First-principles data

Ba₂MoN₂ [P-1] was studied in r2SCAN+rVV10, where its density equals 5.60 g/cm³, its energy above competing phases equals 108 meV/atom, its cohesive energy equals 4.81 eV/atom and its states at Fermi level equals 0.07 per eV per atom.

A (210)-oriented surface of RbCrV₂O₇ [P2/c] (2 O termination above O) was studied in r2SCAN+U, where its surface energy equals 0.72 J/m².

Within r2SCAN, SrPb₂NpO₆ [R3] is found to have an electron density of states mass of 18 m_e, an effective density of conduction states at 300 K of 1.9e+21 per cm³, a distance to the next conduction band of its spin of 0.00 eV, a distance to the conduction bottom of the other spin of 0.10 eV, a hole density of states mass of 18 m_e and an effective density of valence states at 300 K of 1.9e+21 per cm³.

Within PBEsol, Rb2Ag2ThS4 [C2/m] is found to have a lowest optical phonon at the zone centre (negative if imaginary) of 53.57 cm⁻¹, a mean electronic relative permittivity of 5.600 and a long-wavelength refractive index (mean over directions) of 2.366.